DFT results

HSE run on AgAl2AsSe2 [I-4m2] finished: conventional cell volume (Z = 2) = 290.0 Å³, volume per atom = 24.17 Å³
r²SCAN run on Hg2AuPO4 [Pbam] finished: conventional cell volume (32 atoms) = 504.0 Å³
GGA-PBEsol run on Fe7Al12 [P-1] finished: conventional cell volume (Z = 1) = 248.7 Å³
CHGNet 0.3.0 (machine-learned potential) run on TiNb3O8 [Immm] finished: conventional cell volume = 284.8 Å³, number of formula units Z = 2, volume per atom = 11.87 Å³
r²SCAN run on Cu3Au4Ga [Pmma] finished: conventional cell volume = 239.2 Å³, number of formula units Z = 2
r²SCAN run on ZnGeAs2 [Ama2] finished: conventional cell volume = 725.6 Å³, number of formula units Z = 8
GGA-PBEsol run on MoCu3Co2 [P-6m2] finished: conventional cell volume = 71.86 Å³, number of atoms in the cell = 6, volume per atom = 11.98 Å³
r²SCAN run on LiGa [Fd-3m] finished: conventional cell volume (Z = 8) = 239.2 Å³